Calculated properties

r²SCAN with HSE06 band edges predicts that a vacant O site in CaFe2O4-type CaCo$_{2}$O$_{4}$ (Wyckoff 4c, x = 0.08, y = 0.25, z = 0.57) has a number of unpaired electrons in the +1 charge state of 1, a number of unpaired electrons in the 0 charge state of 0.00 and a number of unpaired electrons in the -1 charge state of 1.